Br (Immm); r²SCAN+rVV10; electronic density of states near the Fermi level (within about 0.2 eV): 0.526 states/eV per atom; Fermi velocity averaged over the Fermi surface: 8.683 10⁵ m/s; ΔE relative to Cmce: 121.4 meV/atom
ScTi3In3 (P63/m), (0001) surface, 11.7 Å film; GGA-PBEsol; electronic density of states near the Fermi level (within about 0.2 eV): 1.228 states/eV per atom
beta-MoGe2 (I4/mmm); WC; electronic density of states near the Fermi level (within about 0.2 eV): 0.243 states/eV per atom; Fermi velocity averaged over the Fermi surface: 3.947 10⁵ m/s
cubic Mg3TlN (Pm-3m); LDA; electronic density of states near the Fermi level (within about 0.2 eV): 0.284 states/eV per atom
rhombohedral Ba2IrCu (R3m); HSE03+SOC; electronic density of states near the Fermi level (within about 0.2 eV): 0.474 states/eV per atom
Mn2Fe3Ni2 (I4mm); r²SCAN (remark: doubtful: the average over energy may be far from the value at the Fermi level itself, and can even change the other way); electronic density of states near the Fermi level (within about 0.2 eV): 0.847 states/eV per atom
Ta2Mo5 (R-3m); MS2; electronic density of states near the Fermi level (within about 0.2 eV): 0.456 states/eV per atom
tetragonal Pd2CuGa (P4/mmm); GGA-PBEsol; electronic density of states near the Fermi level (within about 0.2 eV): 0.181 states/eV per atom; Fermi velocity averaged over the Fermi surface: 6.134 10⁵ m/s; G_VRH: 71.08 GPa; E_VRH: 188.5 GPa; elastic stiffness c11: 261.2 GPa; elastic stiffness c12: 130.1 GPa
orthorhombic ordered LuSe0.25S0.75 (Cmmm); GGA-PBEsol; electronic density of states near the Fermi level (within about 0.2 eV): 0.353 states/eV per atom
monoclinic La2PdNiCu (P2_1/m), (010) slab, 4.1 Å thick film; HSEsol; electronic density of states near the Fermi level (within about 0.2 eV): 0.732 states/eV per atom
tetragonal ZrTiSn2Se2 (P4mm), at p = 1 GPa; LAK; electronic density of states near the Fermi level (within about 0.2 eV): 0.352 states/eV per atom
tetragonal MoSi (P4/nmm); LDA; electronic density of states near the Fermi level (within about 0.2 eV): 0.368 states/eV per atom